DFT results

1. BaAuZn (Immm): r2SCAN imaginary dielectric function ε_2 (interband only) at 3 eV 3.7, imaginary dielectric function ε_2 (interband only) at 5 eV 5.0
2. SrPdAgZn (R3m): r2SCAN imaginary dielectric function ε_2 (interband only) at 3 eV 5.7, imaginary dielectric function ε_2 (interband only) at 5 eV 3.0
3. Ca2La2Sb2N (No. 139): r2SCAN+rVV10 imaginary dielectric function ε_2 (interband only) at 3 eV 8.8, imaginary dielectric function ε_2 (interband only) at 5 eV 7.7
4. MgAgAl (No. 62): r2SCAN imaginary dielectric function ε_2 (interband only) at 3 eV 14, imaginary dielectric function ε_2 (interband only) at 5 eV 2.2
5. Ho5Ni2Sb (I4/mcm): r2SCAN imaginary dielectric function ε_2 (interband only) at 3 eV 11, imaginary dielectric function ε_2 (interband only) at 5 eV 7.2
6. Y3Zn3Al (C2/m): r2SCAN imaginary dielectric function ε_2 (interband only) at 3 eV 8.2, imaginary dielectric function ε_2 (interband only) at 5 eV 7.3
7. Mg4Al5 (No. 194): r2SCAN imaginary dielectric function ε_2 (interband only) at 3 eV 11, imaginary dielectric function ε_2 (interband only) at 5 eV 1.7
8. Mg2PdAu2 (C2/m): r2SCAN imaginary dielectric function ε_2 (interband only) at 3 eV 6.8, imaginary dielectric function ε_2 (interband only) at 5 eV 4.3
9. Sc4CSb2N (No. 164): r2SCAN imaginary dielectric function ε_2 (interband only) at 3 eV 9.2, imaginary dielectric function ε_2 (interband only) at 5 eV 8.3
10. Sc6Rh7Ga16 (No. 225): r2SCAN imaginary dielectric function ε_2 (interband only) at 3 eV 11, imaginary dielectric function ε_2 (interband only) at 5 eV 11
11. LaRhCuGaSn (P4/nmm): r2SCAN imaginary dielectric function ε_2 (interband only) at 0.5 eV 52, imaginary dielectric function ε_2 (interband only) at 0.75 eV 49, imaginary dielectric function ε_2 (interband only) at 1 eV 40, imaginary dielectric function ε_2 (interband only) at 1.25 eV 31, imaginary dielectric function ε_2 (interband only) at 1.5 eV 24, imaginary dielectric function ε_2 (interband only) at 2 eV 13
12. Y3Rh2Ge7 (Cmmm): r2SCAN imaginary dielectric function ε_2 (interband only) at 3 eV 14, imaginary dielectric function ε_2 (interband only) at 5 eV 9.3